Simulation summary

We ran r²SCAN+U+rVV10 on C3H7MnNO6 [Pna21] and found that its antiferromagnetic-to-paramagnetic transition temperature is 1.1 K, its T_MFA is 1.8 K, its Curie-Weiss temperature θ_CW is -2.0 K, its magnon band width is 0.19 meV, its maximum spin-wave velocity is 0.12 km s⁻¹ and its slowest magnon speed is 0.05 km s⁻¹. When RhNi2Mg3 [P4/mmm] is calculated with DFT (LDA), the formation energy per atom is -0.3 eV atom⁻¹. We ran DFT-r2SCAN on the Rh-Ir-Pd compound RhIr2Pd [R-3m] and found that its Drude plasma frequency is 7.52 eV, its root-mean-square Fermi velocity is 5.08 ×10⁵ m/s, its ρ_0λ product is 5.04 ×10⁻¹⁶ Ω m², its smallest intraband plasma frequency is 6.78 eV, its highest plasma frequency ω_p in any direction is 7.86 eV and its product of resistivity and electron mean free path along the most favourable axis is 4.64 ×10⁻¹⁶ Ω m². When the (001) surface of Y2RuPt [P4/mmm] (ending in Y over Ru and, on the other side, ending in Pt over Y) is calculated with DFT-r2SCAN, the surface energy γ̄ (mean of top and bottom surfaces) is 1.72 J/m^2 and the isotropic part of the mean tensile surface stress is -0.2 N/m. We ran DFT-r2SCAN on rubidium lithium palladium fluoride (Rb2LiPdF6) [I4/mmm] and found that its d_NN(Li–F) is 1.97 Å, its d_NN(Pd–F) is 1.97 Å and its d_NN(Rb–F) is 2.93 Å. We ran r²SCAN+rVV10 with HSE06 band edges on the hydrogen interstitial (H_i) in strontium gold tin selenide (SrAu2SnSe4) [I222] (optimal growth conditions for forming the defect) and found that its formation energy ΔE_f with the Fermi level at the center of the bandgap is 1.13 eV. When holes in Rb2KInF6 [Fm-3m] is calculated with r²SCAN+SOC, the Seebeck coefficient at 300 K and a carrier concentration of 1e+18 cm⁻³ is 807 μV K⁻¹, the Seebeck coefficient at 300 K and a carrier concentration of 1e+19 cm⁻³ is 609 μV K⁻¹, the Seebeck coefficient at 300 K and a carrier concentration of 1e+20 cm⁻³ is 410 μV K⁻¹ and the Seebeck coefficient at 300 K and a carrier concentration of 1e+21 cm⁻³ is 211 μV K⁻¹. When rubidium sodium lithium sulfide (RbNaLi2S2) [P4mm] is calculated with PET-OMat-S (machine-learned potential), the softest optical mode frequency at q = 0 (negative if unstable) is 79.46 cm^-1. We ran r²SCAN+rVV10 on C2/m Zn2V2O7(021) on F-43m CuCl(110) and found that its W_sep is 0.42 J/m^2, its closest atomic contact across the interface is 2.03 Å and its interface dipole potential is 0.95 eV. When barium bismuth oxide (BaBiO3) [R3] is calculated with DFT-r2SCAN, the d_NN(Bi–O) is 2.13 Å and the d_NN(Ba–O) is 2.54 Å. When carbon at the phosphorus position next to a phosphorus vacancy (CP–VP) in indium phosphide (InP) is calculated with DFT-HSE06, the binding energy of the complex ((C_P–V_P)^{+2} formed from C_P^{-1} + V_P^{+3}, isolated defects minus complex) is 0.91 eV and the binding energy of the complex ((C_P–V_P)^{0} formed from C_P^{-1} + V_P^{+1}, isolated defects minus complex) is 0.47 eV. When the Ca-Mg-Ag-Ga compound Ca2MgAg4Ga3 [P-4m2] is calculated with DFT-r2SCAN, the reflectance at 450 nm is 57 %, the reflectance at 550 nm is 78 %, the reflectance at 633 nm is 80 % and the reflectance at 650 nm is 80 %. When carbon at the nitrogen position (CN) in yttrium aluminum nitride (YAl7N8) [Cm] (Wyck. 2a, frac. coords. 0.7 0 0.01) is calculated with r²SCAN with HSE06 band edges (remark: further charges may be stable), the ZPL energy for electron capture by the 0 charge state is 3.15 eV, the Franck-Condon shift d_FC for capture of an electron by a center of charge 0 is 0.79 eV, the mean phonon energy E_ph for capture of an electron by the 0 charge state is 70 meV, the lower bound on the Huang–Rhys factor S for electron capture in charge state 0 is 11.2, the classical barrier for electron capture by multiphonon emission at a center of charge 0 is 1.78 eV and the peak emission energy E_em for electron capture at charge 0 (if radiative) is 2.36 eV. When copper palladium telluride (CuPd2Te4) [C2/m] is calculated with DFT-r2SCAN, the density of states at the Fermi level with spin-orbit coupling is 0.60 per eV per atom. When a neutral Al vacancy in MgCuAl2 [Cmcm] (Al-rich) is calculated with DFT-r2SCAN, the formation energy before geometry optimization is 1.76 eV and the net magnetic moment change Δμ is 0.0 μB. When the Mg-Zr-In compound Mg2Zr3In3 [C222] is calculated with DFT-PBEsol (remark: doubtful: the cell and its end members may not have kept one structure), the mixing energy relative to MgZr3 and MgIn3 in the I4/mmm structure is -92.91 meV per atom. We ran DFT-PBEsol on beryllium cadmium zinc selenide (Be2CdZn2Se5) [R3m] and found that its formation energy per atom is -0.6 eV atom⁻¹. We ran r²SCAN+rVV10 with HSE06 band edges on the NaH (100)/Sr4P2O (001) heterojunction and found that its valence band offset E_v(NaH) − E_v(Sr4P2O) is -1.86 eV and its conduction band offset E_c(NaH) − E_c(Sr4P2O) is 1.13 eV. When the Co-Pb compound CoPb2 [I4/mcm] is calculated with DFT-r2SCAN, the incompressibility is 53 GPa. When YCo6Sn6 [P6/mmm] is calculated with DFT-r2SCAN, the unscreened Drude plasma frequency ħω_p is 2.38 eV, the smallest principal Drude plasma energy ħω_p is 2.29 eV, the lowest plasmon energy is 15.56 eV, the opaque-surface solar absorptance α_sol is 48 %, the VLT (10 nm film) is 22 % and the spectral width of the hyperbolic regime is 0.00 eV. We ran DFT-r2SCAN on RbUO3F [P21/m] and found that its volume per atom is 17 Å^3/atom. We ran r²SCAN+D4 on HgTeSeS [C2/m] (remark: doubtful: it includes the strain energy of another functional's geometry) and found that its formation energy per atom is -0.1 eV atom⁻¹. When the Cr-Ru compound CrRu3 [Imm2] is calculated with DFT-HSE06, the calculated energy gap is 0.0 eV. We ran DFT-r2SCAN on Pb6SSeTe4 [Cm] (under biaxial strain of -1% in the (100) plane) and found that its volume per atom is 32 Å^3/atom.